Calculated properties

With DFT (r2SCAN), we obtain for ZrNiSb [F-43m, cubic] a distance to the convex hull of 37 meV atom⁻¹, an atomization energy per atom of 4.99 eV per atom, a density of states at the Fermi energy of 0.55 per eV per atom, a band value of the electronic specific heat coefficient of 3.90 mJ/(mol K²), a crystal density of 7.90 g cm⁻³ and an E_form (SOC) of -0.687 eV per atom.
With DFT (r2SCAN), we obtain for La2YMg2 [Cmmm, orthorhombic] a distance to the convex hull of 69 meV atom⁻¹, an atomization energy per atom of 3.11 eV per atom, a density of states at the Fermi energy of 0.84 per eV per atom, a band value of the electronic specific heat coefficient of 9.90 mJ/(mol K²) and a crystal density of 4.49 g cm⁻³.
With DFT (r2SCAN), we obtain for Hf4Ru3Ir [I4/mmm] a distance to the convex hull of 28 meV atom⁻¹, an atomization energy per atom of 7.32 eV per atom, a density of states at the Fermi energy of 0.42 per eV per atom, a band value of the electronic specific heat coefficient of 7.92 mJ/(mol K²), a crystal density of 14.79 g cm⁻³ and an E_form (SOC) of -0.893 eV per atom.
With DFT (r2SCAN), we obtain for Sc2Rh4GaSn [R-3m] a distance to the convex hull of 26 meV atom⁻¹, an atomization energy per atom of 5.45 eV per atom, a density of states at the Fermi energy of 0.71 per eV per atom, a band value of the electronic specific heat coefficient of 13.44 mJ/(mol K²), a crystal density of 9.17 g cm⁻³ and an E_form (SOC) of -0.960 eV per atom.
Calculations on Co2SbAs [Pmma, orthorhombic] with DFT (r2SCAN) yield a distance to the convex hull of 126 meV atom⁻¹, an atomization energy per atom of 3.75 eV per atom, a density of states at the Fermi energy of 0.47 per eV per atom, a band value of the electronic specific heat coefficient of 4.48 mJ/(mol K²), a crystal density of 8.51 g cm⁻³ and an E_form (SOC) of -0.032 eV per atom.
With DFT (r2SCAN), we obtain for AgCoSe4 [P2/m, monoclinic] a distance to the convex hull of 49 meV atom⁻¹, an atomization energy per atom of 3.11 eV per atom, a density of states at the Fermi energy of 0.20 per eV per atom, a band value of the electronic specific heat coefficient of 2.88 mJ/(mol K²) and a crystal density of 6.45 g cm⁻³.
With DFT (r2SCAN), we obtain for CaRhZn2Ga [Imm2, orthorhombic] a distance to the convex hull of 87 meV atom⁻¹, an atomization energy per atom of 3.10 eV per atom, a density of states at the Fermi energy of 0.49 per eV per atom, a band value of the electronic specific heat coefficient of 5.80 mJ/(mol K²) and a crystal density of 6.37 g cm⁻³.
Calculations on MnPdPt2 [P4/mmm, tetragonal] with DFT (r2SCAN) yield a distance to the convex hull of 30 meV atom⁻¹, an atomization energy per atom of 5.11 eV per atom, a density of states at the Fermi energy of 0.57 per eV per atom, a band value of the electronic specific heat coefficient of 5.40 mJ/(mol K²), a crystal density of 15.41 g cm⁻³ and an E_form (SOC) of -0.418 eV per atom.